DFT results

With r²SCAN+rVV10, we obtain for CuNaS2 (No. 14) a volume of the conventional unit cell of 314.4 Å³ and a number of formula units Z of 4.
With PBEsol, we obtain for SnCoRhSrSi (No. 44) a volume of the unit cell of 189.2 Å³ and a number of atoms in the cell of 10.
With PBEsol, we obtain for Mg2SiO4 (No. 227) a unit cell volume of 526.9 Å³ and a number of formula units Z of 8.
Calculations on hcp Y (P63/mmc) with r²SCAN yield a unit cell volume (2 atoms) of 67.07 Å³.
Calculations on Ta2V2Cr3W5Mo4 (I-42m) with MACE-MPA-0 (machine-learned potential) yield a volume of the conventional unit cell of 483.3 Å³ and a number of atoms in the cell of 32.
With MS0, we obtain for Zr5TiN6 (P-6) a unit-cell volume (Z = 1) of 152.0 Å³ and a volume per atom of 12.67 Å³.
With r²SCAN+rVV10, we obtain for ZnCd2S3 (No. 44) a volume of the conventional unit cell of 275.6 Å³ and a number of formula units Z of 2.
Calculations on PbInScCl6 (No. 149) with PBEsol yield a cell volume V of 277.0 Å³ and a number of formula units Z of 1.
With PBE, we obtain for Nb2C (No. 164) a unit cell volume of 42.30 Å³ and a number of formula units Z of 1.
Calculations on Cu3Au-type PbPd3 with BLYP yield a unit cell volume (Z = 1) of 75.89 Å³.
With PBE, we obtain for MnBaSbF (No. 129) a unit-cell volume of 195.7 Å³ and a number of formula units Z of 2.
Calculations on Cr2S3O12 (No. 148) with r²SCAN+U yield a cell volume V (hexagonal axes) of 1268 Å³ and a number of atoms in the cell of 102.